Computed values

triclinic CsH5P2O8 (P-1), ε_biax = -1.5% in the (100) plane
functional: r2SCAN meta-GGA
electron effective mass: 0.50 electron masses

monoclinic yttrium(III) oxide (C2/m)
functional: DFT (PBEsol)
lowest optical phonon at the zone centre (negative if imaginary): 90.35 cm⁻¹
mean electronic relative permittivity: 4.410
long-wavelength refractive index (mean over directions): 2.100
experiment: refractive index 1.97 (B-type, at 589 nm, only one index listed); Y2O3 (Ia-3): electronic permittivity 3.72 (square of refractive index)